| compound | space group | functional | result |
|---|---|---|---|
| Zr2S | P-3m1 | r2SCAN-L | unit-cell volume (3 atoms) 60.99 Å³ |
| LaBi2 | Cmce | LAK | unit cell volume (24 atoms) 862.4 Å³ |
| TiSn2SSe5 | Cm | PBE+D3(BJ) | volume of the unit cell (18 atoms) 425.2 Å³ |
| BaMnO3 | P63cm | DFT-PBEsol | cell volume 409.6 Å³; number of formula units Z 6 |
| delafossite LuAgO2 | R-3m | r2SCAN+rVV10 | unit cell volume (hexagonal axes, 12 atoms) 184.9 Å³ |
| IrCo2Ga3 | P4/mmm | PET-OMat-S (machine-learned potential) | volume of the conventional unit cell (6 atoms) 76.65 Å³ |
| TiCo2CuAlGa | Amm2 | DFT-r2SCAN | cell volume V 148.3 Å³; number of atoms in the cell 12 |
| KAcSn2Se4 | I4/mmm | DFT-HSE06 | cell volume V 482.8 Å³; number of formula units Z 2; volume per atom 30.17 Å³ |